DFT results

Within r2SCAN with spin–orbit coupling, monoclinic Cu$_2$MgSiTeSe$_3$ [Cm, #8] (remark: The undoped crystal's own electrons and holes change the coefficient by 10 μV/K or more up to 10¹⁸ per cm³ at 900 K, and the second set's often at heavier doping and lower temperature too. Those values hang on the gap, and on giving electrons and holes the same relaxation time. r2SCAN usually makes a gap too narrow. HSE06 gives these bands a gap of 1.70 eV) is found to have an undoped Seebeck coefficient at 600 K in the density-of-states scattering model of -898 μV/K and an undoped Seebeck coefficient at 900 K in the density-of-states scattering model of -589 μV/K. tetragonal NiCoSe$_2$ [P$\bar{4}$m2, #115] was studied in r2SCAN+rVV10, where its density of states at the Fermi energy equals 0.57 per eV per atom. Within HSE06, trigonal CaMg$_2$P$_2$ [P$\bar{3}$m1, #164] is found to have a calculated energy band gap of 2.09 eV. triclinic Zn$_4$Sn$_4$AsP$_5$Sb$_2$ [P1, #1] was studied in HSE06, where its calculated energy band gap equals 0.97 eV. triclinic C$_{16}$H$_4$F$_6$P$_2$Se$_2$ [P$\bar{1}$, #2] was studied in HSE06+D3, where its calculated minimum vertical band gap equals 2.273 eV. Within r²SCAN, rhombohedral AgAlS$_2$ [R3m, #160] is found to have an electron effective mass for density of states calculations of 0.26 m0, an effective density of states in the conduction band at room temperature of 3.4e+18 cm^-3, a gap to the next-higher conduction band of 1.65 eV, a hole effective mass of 0.72 m0, a hole DOS mass m$_{dh}$ of 3.3 m0 and a 300 K effective density of valence-band states N$_V$ of 1.5e+20 cm^-3. Within r2SCAN+rVV10, triclinic Au$_2$(Se$_6$)(AsF$_6$)$_2$ [P$\bar{1}$, #2] is found to have an effective mass of holes at 16° to the a-axis of 3.0 m0 and a hole effective mass at 13° from [1$\bar{1}$0] of 11 m0. GdS2Br2 [P-1] was studied in HSE06, where its calculated energy band gap equals 2.42 eV. Within r²SCAN, CuZnAl [Imm2] is found to have a plasma energy ħω_p of 7.33 eV, an RMS Fermi velocity of 11.8 ×10⁵ m/s, a resistivity–mean free path product (ρλ) of 11.4 ×10⁻¹⁶ Ω m², a lowest free-carrier plasma energy of 4.44 eV, a Drude plasma energy (maximum over directions) of 8.44 eV and a ρ$_{0λ}$ along the best axis of 8.84 ×10⁻¹⁶ Ω m². Within r²SCAN, a random alloy of NbFe0.75Rh0.25P [Pnma] is found to have a density ρ of 8.17 g/cm3 and a relative volume deviation from Vegard's law of 0.1 %. triclinic BaTe$_4$Cl$_6$ [P$\bar{1}$, #2] was studied in r2SCAN+rVV10, where its ΔE$_f$ equals -1.09 eV/atom. Within r²SCAN, triclinic Cs$_4$PaO$_5$ [P$\bar{1}$, #2] is found to have a calculated E$_g$ (direct) of 0.15 eV and a calculated band gap including spin-orbit coupling of 0.15 eV. monoclinic Cu$_2$SeS$_3$ [Pm, #6] was studied in r²SCAN (remark: metallic, and in good metals electrons carry most of the heat), where its bulk-to-shear modulus ratio equals 2.61, its longitudinal sound velocity equals 5.04 km s⁻¹, its transverse elastic wave velocity v$_t$ equals 2.54 km s⁻¹, its Debye sound velocity v$_D$ equals 2.85 km s⁻¹, its Debye temperature θ$_D$ equals 328 K and its κ$_{min}$ equals 0.84 W/(m·K). monoclinic CsNa$_2$Au$_3$Br$_6$ [C2/m, #12] was studied in MS-B86bl (remark: doubtful: it includes the strain energy of another functional's geometry), where its ΔE$_f$ equals -0.85 eV/atom. NiIr2Ge4 [C2/m] was studied in r²SCAN, where its ρλ along the worst axis equals 34.9 ×10⁻¹⁶ Ω m². Within r2SCAN+rVV10, monoclinic KSbS$_2$ [C2/c, #15] is found to have a 3p-projected electron count per K site in the occupied bands of 6.0, an occupied K 3p band center relative to the valence band maximum of -13.13 eV, a 5s-projected electron count per Sb site in the occupied bands of 1.8, an occupied Sb 5s band center relative to the valence band maximum of -8.34 eV, a 5p-projected electron count per Sb site in the occupied bands of 2.5 and a 3p-projected electron count per S site in the occupied bands of 4.8.